Si67H23N10 glass (mass density 2.330 g cm⁻³) by r2SCAN+rVV10 (remark: a learned potential made the glass) → harmonic lattice specific heat CV at 500 K 0.978 J/(g K), harmonic lattice specific heat CV at 600 K 1.03 J/(g K)